First-principles data

tin(II) monofluorophosphate (SnPO3F) [#14]
functional: r²SCAN+rVV10
vibrational contribution to the entropy at 50 K: 16.2 J/(mol K)
vibrational contribution to the entropy at 100 K: 43.8 J/(mol K)
vibrational contribution to the entropy at 200 K: 91.8 J/(mol K)
vibrational contribution to the entropy at 298 K: 129.6 J/(mol K)
vibrational contribution to the entropy at 600 K: 212.4 J/(mol K)
vibrational contribution to the entropy at 1000 K: 283.2 J/(mol K)

RbFe(SO4)2 [P-3]
functional: r²SCAN+U
vibrational contribution to the entropy at 50 K: 25 J/(mol K)
vibrational contribution to the entropy at 100 K: 76 J/(mol K)
vibrational contribution to the entropy at 200 K: 164 J/(mol K)
vibrational contribution to the entropy at 298 K: 236 J/(mol K)
vibrational contribution to the entropy at 600 K: 397 J/(mol K)
vibrational contribution to the entropy at 1000 K: 535 J/(mol K)